Within DFT (r2SCAN), a (01-15)-oriented surface of YFe2O4 (R-3m, no. 166) (outermost layer Fe, subsurface O, O and Y) is found to have a m_loc of the uppermost Fe sites of 3.19 Bohr magnetons.

A (114)-oriented surface of CoPd7 (I4/mmm, no. 139) (outermost layer CoPd7, subsurface CoPd7) was studied in DFT (r2SCAN), where its m_loc of the uppermost Pd sites equals 0.31 Bohr magnetons and its m_loc of the uppermost Co sites equals 2.39 Bohr magnetons.

Within r2SCAN+rVV10, a (100)-oriented surface of GdTe2 (P4/nmm, no. 129) (outermost layer GdTe2, subsurface GdTe2) is found to have a m_loc of the uppermost Gd sites of 7.05 Bohr magnetons.

Within DFT (r2SCAN), a (2-1-12)-oriented surface of NiCoAsO6 (P-31c, no. 163) (outermost layer half a plane of NiO2, subsurface 2 O) is found to have a m_loc of the uppermost Ni sites of 1.70 Bohr magnetons and a m_loc of the uppermost Co sites of 1.90 Bohr magnetons.

A (100)-oriented surface of RbCuCl3 (C2/c, no. 15) (outermost layer RbCl, subsurface Cl) was studied in DFT (r2SCAN), where its m_loc of the uppermost Cu sites equals 0.58 Bohr magnetons.

A (010)-oriented surface of CuRuF6 (P-1, no. 2) (outermost layer F, subsurface 2 F) was studied in DFT (r2SCAN), where its m_loc of the uppermost Cu sites equals 0.70 Bohr magnetons and its m_loc of the uppermost Ru sites equals 1.15 Bohr magnetons.

A (111)-oriented surface of Ba2CaOsO6 (Fm-3m, no. 225) (outermost layer half a plane of Ca, subsurface Ba) was studied in DFT (r2SCAN), where its m_loc of the uppermost Os sites equals 0.77 Bohr magnetons.